Computed values

formula, symmetry, functional, computed minimum direct band gap [eV]
CrF4K, Cmcm, DFT-HSE06, 4.98
BaMgCrF7, P21/c, DFT-HSE06, 5.88